Computed values

compound & symmetry & system & functional & remark & result \\
\hline
Mg$_3$RhCu$_2$ & P$\bar{3}$m1 & - & r2SCAN & - & electronic DOS in a window of about ±0.2 eV centered on the Fermi energy 0.373 states/eV per atom \\
SrMgAu$_2$Ga$_2$ & P$\bar{3}$m1 & - & HSEsol+SOC & - & theoretical band gap 0.00 eV \\
InMo$_3$Te$_3$ & P6$_3$/m & - & r2SCAN+rVV10 & - & asymmetry parameter of the electric field gradient at In 0.00; EFG V$_{zz}$ (Mo) -7.08 ×10²¹ V/m²; asymmetry parameter of the electric field gradient at Mo 0.39; absolute value of the nuclear quadrupole coupling constant of molybdenum 3.77 MHz; highest pure quadrupole resonance frequency of molybdenum 1.10 MHz; EFG V$_{zz}$ (Te) 14.0 ×10²¹ V/m² \\
Sr3RhBi & C2/m & - & HSE06 & - & theoretical band gap 0.00 eV \\
Sr$_2$Ni$_4$GeAs$_3$ & P$\bar{4}$m2 & - & r2SCAN & - & nickel 3d occupation number per atom 8.9; DOS-weighted average of E − E$_F$ over occupied Ni 3d states -1.91 eV; germanium 4s occupation number per atom 1.6; DOS-weighted average of E − E$_F$ over occupied Ge 4s states -8.66 eV; germanium 4p occupation number per atom 3.1; DOS-weighted average of E − E$_F$ over occupied Ge 4p states -3.31 eV \\
manganese tetraphosphide (MnP$_4$) & Cc & at 300 K & r2SCAN & - & heat-carrier mean free path (median) 130 nm; median group velocity of heat-carrying phonons 4.7 km/s; median phonon lifetime (heat-carrying modes) 24 ps \\
RbMnHP3O10 & C2/c & - & r2SCAN+U & - & enthalpy of formation -2.32 eV atom⁻¹ \\
tetragonal Ca$_2$ZnN$_2$ (110)/hexagonal aluminum nitride (10$\bar{1}$0) heterojunction & - & - & r2SCAN+rVV10 with HSE06 band edges & - & valence band discontinuity ΔE$_v$ (positive if higher in Ca$_2$ZnN$_2$) 0.46 eV; conduction band discontinuity ΔE$_c$ (positive if higher in Ca$_2$ZnN$_2$) -3.58 eV \\
Ba3Zr2S6 & R-3c & - & HSE06 & - & theoretical band gap 0.00 eV \\
In$_2$SnPb & I$\bar{4}$m2 & +2% uniaxial strain along [010], other dimensions held & PET-OMAD-S (machine-learned potential) & doubtful: it relaxed to a cell whose proportions differ from the given one's by over 8%; without LO-TO splitting & highest optical phonon frequency at Γ 89 cm⁻¹ \\
ordered CuIn$_{0.5}$Ga$_{0.5}$O$_2$ & P2/m & - & r2SCAN & - & compression modulus 155 GPa \\
cubic NdCu2In(110) & Fm-3m & film thickness 4.7 Å & PBEsol+SOC & - & surface energy per unit area 1.01 J/m^2 \\